Calculated properties

[r²SCAN] arsenopyrite (iron sulfarsenide), at T = 600 K: phonon thermal conductivity in the a direction inside one 100 nm grain = 8.9 W m⁻¹ K⁻¹, lattice thermal conductivity along the b axis within a single 100 nm grain = 9.2 W m⁻¹ K⁻¹, grain-interior phonon thermal conductivity parallel to c at 100 nm grain size = 9.1 W m⁻¹ K⁻¹
[r²SCAN] ZnInON (Pmc21), at 300 K: phonon thermal conductivity in the a direction inside one 100 nm grain = 8.9 W m⁻¹ K⁻¹, lattice thermal conductivity along the b axis within a single 100 nm grain = 6.6 W m⁻¹ K⁻¹, grain-interior phonon thermal conductivity parallel to c at 100 nm grain size = 8.4 W m⁻¹ K⁻¹